Computed values

Calculations on Na4SnO3 (space group #9) with r²SCAN yield a static permittivity of 7.8.